Crystal & Space group & Case & Theory & Remark & Interaction energy of the pair (negative for attraction) [eV] \\
\hline
Ca4Pt8Al5GaSi2 & C2 & close pair & MS-B86bl & doubtful: it includes the strain energy of another functional's geometry & 0.001 \\
Ag3CdBi8S15 & Cm, monoclinic & large pair separation & r2SCAN+SOC & doubtful: it includes the strain energy of another functional's geometry & 0.146 \\